Compound; Space group; Theory; Result
tetragonal Cu2La2AsO2Se; #99; r2SCAN; "dNN(La–O) 2.36 angstrom; dNN(Cu–As) 2.43 angstrom; dNN(Cu–Se) 2.56 angstrom"
Ba4AgBi3O12; Im-3m; r2SCAN; "dNN(Bi–O) 2.05 angstrom; dNN(Ag–O) 2.24 angstrom; dNN(Ba–O) 3.04 angstrom"
monoclinic RaTlNaO3; #15; r2SCAN; "dNN(Tl–O) 2.16 angstrom; dNN(Na–O) 2.32 angstrom; dNN(Ra–O) 2.92 angstrom"
triclinic MnPO5H; #2; r²SCAN+U; "dNN(H–O) 0.98 angstrom; dNN(P–O) 1.53 angstrom; dNN(Mn–O) 1.87 angstrom"
monoclinic AlPr2Ge6; #12; r2SCAN; "minimum Ge–Ge interatomic distance 2.48 angstrom; dNN(Al–Ge) 2.55 angstrom; dNN(Pr–Ge) 3.15 angstrom"
orthorhombic C6H6NO5P; #43; r²SCAN+rVV10; "dNN(H–O) 1.02 angstrom; dNN(H–N) 1.06 angstrom; dNN(C–H) 1.08 angstrom; dNN(C–O) 1.22 angstrom; minimum C–C interatomic distance 1.38 angstrom; dNN(P–O) 1.49 angstrom"
orthorhombic In3Ca4Si; #25; r2SCAN; "dNN(In–Si) 2.78 angstrom; minimum In–In interatomic distance 2.91 angstrom; dNN(Ca–Si) 3.15 angstrom; dNN(Ca–In) 3.24 angstrom"
tetragonal NpK3O2F5; #88; r²SCAN+U; "dNN(Np–O) 1.79 angstrom; dNN(Np–F) 2.24 angstrom; dNN(K–F) 2.53 angstrom"